Simulation summary

Rb3KO2 (C2/m)
functional: r2SCAN+rVV10
nearest-neighbour bond length d(K–O): 2.73 Å
nearest-neighbour bond length d(Rb–O): 2.80 Å

ScTiO (P4/nmm)
functional: r2SCAN meta-GGA
volume: 13.3 Å³/atom